At the DFT-r2SCAN level, LiBaSF (space group P4/nmm) shows an energy above the ground-state hull of 36 meV atom⁻¹, a cohesive energy of 4.63 eV atom⁻¹ and a mass density of 4.07 g cm⁻³.
According to r²SCAN+rVV10, tetragonal lead titanate (100)/TiPtGe(110) has a W_sep of 1.70 J/m^2, a minimum interfacial distance of 2.00 Å and an interface dipole barrier of -0.98 eV.
At the DFT-HSE06 level, the (112) face of SrCuPS₄ (space group I4̄, no. 82) (S termination above 2 S, from the bulk band edges) shows a surface ionisation energy of 5.88 eV.
At the r²SCAN+U level, Y₂V₂O₇ (space group P1̄, no. 2) (600 K) shows a median mean free path Λ of thermal energy carriers of 20 nm, a median vg (heat carriers) of 3.2 km/s and a median lifetime of heat-carrying phonons of 5.2 ps.
According to DFT-PBEsol, HfGa₂Al₃ (space group P4̄m2, no. 115) has a DOS within ~0.4 eV of EF of 0.395 states/eV per atom.
At the DFT-r2SCAN level, Sc₆RuSn₂ (space group P6̄2m, no. 189) shows a mean atomic volume of 22.5 Å³/atom.
At the DFT-r2SCAN level, Ba2Cu3VS6 (space group C2/c) shows a modulus of the vanadium nuclear quadrupole coupling e²Qq/h of 2.43 MHz and a highest-frequency V NQR line of 0.519 MHz.
At the DFT-r2SCAN level, Mg2Pt5Au (space group Pbam) shows a Drude plasma frequency of 4.50 eV, an rms electron group velocity at EF of 3.88 ×10⁵ m/s, a bulk resistivity × electron mean free path of 10.7 ×10⁻¹⁶ Ω m², an ωp,min of 4.15 eV, a plasma frequency along the direction where it is highest of 4.71 eV and a resistivity–mean free path product along the best axis of 9.93 ×10⁻¹⁶ Ω m².
At the HLE16 level, Cs3Rb5Se4 (space group Pm) (remark: doubtful) shows a directionally averaged hole effective mass (harmonic mean) of 3.128 mₑ.
At the DFT-r2SCAN level, Au2Ga2Bi (space group I4/mmm) shows an Au 5d electron count per atom (filled states) of 9.6, an occupied Au 5d band center relative to the Fermi level of -5.22 eV, a Ga 4s electron count per atom (filled states) of 1.2, an occupied Ga 4s band center relative to the Fermi level of -6.49 eV, a Ga 4p electron count per atom (filled states) of 2.1 and an occupied Ga 4p band center relative to the Fermi level of -4.43 eV.
According to DFT-r2SCAN, LaCeCu₂Ge₂ (space group P3̄m1, no. 164) has an average Bader volume per La atom of 22.5 Å3, an average Bader volume per Ce atom of 21.4 Å3, an average Bader volume per Cu atom of 17.5 Å3 and an average Bader volume per Ge atom of 25.3 Å3.
At the r²SCAN+rVV10 level, Cs₃KS₄ (space group Immm, no. 71) shows a conduction-band effective mass along b of 0.29 mₑ and a me*[100] of 1.2 mₑ.
At the DFT-r2SCAN level, DyPt₈P₂ (space group C2/m, no. 12) shows a modulus of rigidity (G) of 53.1 GPa, a modulus of elasticity in tension of 146 GPa, a ν of 0.38, a mass density of 16.6 g cm⁻³, a hydrostatic bulk modulus of 197 GPa and an A^U of 0.32.
At the r²SCAN+U level, Cs₂RbPuF₆ (space group Fm3̄m, no. 225) shows an electric field gradient Vzz at Cs of 0.21 ×10²¹ V/m², an asymmetry parameter of the electric field gradient at Cs of 0.00, a modulus of the cesium nuclear quadrupole coupling e²Qq/h of 0.017 MHz, a highest-frequency Cs NQR line of 0.004 MHz, an electric field gradient Vzz at Rb of -0.29 ×10²¹ V/m² and an asymmetry parameter of the electric field gradient at Rb of 0.00.
At the DFT-r2SCAN level, Hf6NbBi2 (space group P-62m) shows a mean atomic volume of 22.6 Å³/atom.
According to DFT-r2SCAN, Bi₂PdO₄ (space group I4cm, no. 108) has a modulus of the oxygen nuclear quadrupole coupling e²Qq/h of 4.43 MHz and a highest-frequency O NQR line of 1.31 MHz.